| compound | symmetry | case | method | remark | formation energy with the Fermi level at midgap [eV] |
|---|---|---|---|---|---|
| SrTeO4 | Pbcn | interstitial O, in the growth that favours it most | r2SCAN with HSE06 band edges | further charges may be stable | 2.71 |
| defect chalcopyrite HgAl2Se4 | I-4 | Al on Hg's site, in the growth that favours it most | r2SCAN with HSE06 band edges | further charges may be stable | -0.31 |
| barium scandium telluride (BaSc2Te4) | Pnma | Zr substituting for Sc, growth environment most conducive to this defect, lattice site 4c (0.08, 0.25, 0.9) | r2SCAN+rVV10 with HSE06 band edges | - | 0.01 |
| Ca3AlP3 | Pnma | P on Al's site, in the growth that favours it most | r2SCAN with HSE06 band edges | - | 1.82 |
| antiperovskite Ca3SnO | Pm-3m | F on O's site, in the growth that favours it most | r2SCAN with HSE06 band edges | - | 0.27 |
| copper mercury aluminum sulfide (CuHg2AlS4) | I-4 | Cu vacancy, under the most favorable growth conditions for the defect | r2SCAN with HSE06 band edges | - | 0.30 |
| As7Ga8Sb | F-43m | Mg substituting for Ga, lattice site 16e (0.62, 0.62, 0.62), growth environment where the defect forms most readily | r2SCAN with HSE06 band edges | - | 0.37 |
| BaPdTe | I41md | Se on Te's site, in the growth that favours it most | r2SCAN+rVV10 with HSE06 band edges | - | 0.53 |
| Ba3BrInSe4 | I4/mcm | Sn substituting for In, under the most favorable growth conditions for the defect | r2SCAN+rVV10 with HSE06 band edges | - | 0.33 |
| CdCu2GeSe2Te2 | Fmm2 | Al substituting for Ge, under the most favorable growth conditions for the defect | r2SCAN+rVV10 with HSE06 band edges | - | 0.57 |
| M-type HoO4Ta | - | Ho-on-Ta antisite defect, under the most favorable growth conditions for the defect | r2SCAN with HSE06 band edges | further charges may be stable | 0.18 |
| copper tin tungsten selenide (Cu6SnWSe8) | F-43m | Se vacancy, lattice site 16e (0.38, 0.38, 0.38), growth environment where the defect forms most readily | r2SCAN with HSE06 band edges | further charges may be stable | 1.32 |
| Rb2TbScTe4 | P2/m | Ce on Tb's site, in the growth that favours it most | r2SCAN+rVV10 with HSE06 band edges | - | 0.14 |
| InSe3Si | P-31m | Br substituting for Se, under the most favorable growth conditions for the defect | r2SCAN+rVV10 with HSE06 band edges | further charges may be stable | 0.19 |
| alpha-Ga2O3 | R-3c | O self-interstitial, under the most favorable growth conditions for the defect | r2SCAN with HSE06 band edges | - | 4.28 |
| AsBe2Ge2P3 | C2 | Sb substituting for Ge, under the most favorable growth conditions for the defect | r2SCAN with HSE06 band edges | - | 1.19 |
| tantalum nickel sulfide (Ta2Ni3S8) | Pbam | N substituting for S, at (0.01, 0.85, 0), Wyckoff 4g, synthesis conditions most conducive to this defect | r2SCAN with HSE06 band edges | - | 2.57 |
| Dy2OS2 | P21/c | S vacancy, lattice site 4e (0.42, 0.22, 0.47), growth environment where the defect forms most readily | r2SCAN with HSE06 band edges | further charges may be stable | 0.77 |
| O6Sb2W | P-1 | F substituting for O, most favourable growth environment for this defect, position 2i, (x, y, z) = (0.27, 0.4, 0.81) | r2SCAN with HSE06 band edges | further charges may be stable | -0.74 |
| barium gallium oxide (Ba4Ga2O7) | P21/c | Ga vacancy, lattice site 4e (0.07, 0.07, 0.2), growth environment where the defect forms most readily | r2SCAN with HSE06 band edges | - | 1.17 |
| Ag2S2SnTe | Imm2 | N substituting for S, under the most favorable growth conditions for the defect | r2SCAN+rVV10 with HSE06 band edges | - | 3.49 |
| tetragonal SrTiO3 | I4/mcm | O vacancy, site 4a at 0 0 0.25, in the growth that favours it most | r2SCAN with HSE06 band edges | further charges may be stable; By its imaginary polar vibration the perfect crystal would distort at 0 K, and these numbers are for the undistorted form | -3.05 |
| O7Si2Sr2Zn | P-421m | Al substituting for Si, under the most favorable growth conditions for the defect | r2SCAN with HSE06 band edges | further charges may be stable | 0.28 |
| SrSi7P10 | P1 | Si on P's site, site 1a at 0.92 0.64 0.16, in the growth that favours it most | r2SCAN with HSE06 band edges | - | 1.01 |
| RbPaS3 | Pm-3m | S vacancy, in the growth that favours it most | r2SCAN+rVV10 with HSE06 band edges | further charges may be stable | 1.37 |
| AgAl3As2Se2 | P-4m2 | Al vacancy, 2f site at (0.5, 0.5, 0.26), at the chemical potential limit giving the lowest defect formation energy | r2SCAN with HSE06 band edges | - | 2.49 |
| strontium magnesium titanium nitride (SrMg3TiN4) | I41/a | La substituting for Sr, under the most favorable growth conditions for the defect | r2SCAN with HSE06 band edges | further charges may be stable | -0.58 |
| AsSe2 | C2 | P on Se's site, site 4c at 0.03 0.28 0.93, in the growth that favours it most | r2SCAN+rVV10 with HSE06 band edges | - | 0.68 |
| gallium aluminum phosphide (GaAl4P5) | Imm2 | H interstitial, under the most favorable growth conditions for the defect | r2SCAN with HSE06 band edges | - | 2.02 |
| strontium zirconium oxide (Sr2Zr3O8) | C2/m | O vacancy, most favourable growth environment for this defect, position 4i, (x, y, z) = (0.4, 0, 0.55) | r2SCAN with HSE06 band edges | further charges may be stable | -0.85 |
| chalcopyrite AlCuTe2 | - | Al-on-Cu antisite defect, under the most favorable growth conditions for the defect | r2SCAN+rVV10 with HSE06 band edges | further charges may be stable | 2.16 |
| Ba2O6SeSr | Fm-3m | Li substituting for Sr, under the most favorable growth conditions for the defect | r2SCAN with HSE06 band edges | - | -0.25 |